Simulation summary

Calculations on LaZr4N5 (space group I4/m) with r2SCAN yield a net moment of 0.00 μB per formula unit.

With r2SCAN, we obtain for Y<sub>5</sub>Sc<sub>3</sub>O<sub>12</sub> (space group P-1) a net magnetic moment of 0.00 μB/formula unit.

Calculations on Mg<sub>4</sub>HfN<sub>4</sub> (space group I-4) with r2SCAN yield a net moment of 0.00 μB per formula unit.

Calculations on Y<sub>3</sub>HfRh<sub>4</sub> (space group P4/mmm) with r2SCAN yield a magnetic moment of 0.00 μB/formula unit.

With LDA, we obtain for Ti<sub>2</sub>CrN<sub>3</sub> (space group P-3m1) (remark: another spin order may be lower) a total spin moment of 2.00 μB/formula unit.

Calculations on Co<sub>5</sub>Ni (space group C2/m) with r2SCAN yield a magnetic moment of 9.96 μB per formula unit.

With PBEsol, we obtain for Ti<sub>4</sub>RhAu<sub>7</sub> (space group C2/m) (remark: another spin order may be lower) a total magnetic moment of 3.39 μB/formula unit.

With r2SCAN, we obtain for Sr<sub>3</sub>La<sub>2</sub>As<sub>4</sub> (space group R3) a net magnetic moment per formula unit of 0.00 μB.

Calculations on KGaSnO<sub>4</sub> (space group Pmmn) with r2SCAN yield a net magnetic moment per formula unit of 0.00 μB.

With r2SCAN, we obtain for Hf<sub>3</sub>MnFe<sub>8</sub> (space group P3m1) a net moment of 19.01 μB/formula unit.

With r2SCAN, we obtain for Pb<sub>3</sub>ZnW<sub>3</sub>O<sub>12</sub>(OH)<sub>2</sub> (space group R-3m) a net magnetic moment of 0.00 μB per formula unit.

Calculations on CaCd(AsO<sub>4</sub>)(OH) (space group C2/c) with r2SCAN yield a net moment per formula unit of 0.00 μB.